DFT results

According to r2SCAN+SOC, Ti$_{4}$VCo$_{5}$ (P4/mmm) has a magneto-crystalline anisotropy energy density K$_{MCA}$ of -0.095 MJ/m³, a magnetocrystalline energy of -0.013 meV per magnetic atom and a spin-only saturation magnetization μ₀M_s of 0.50 T.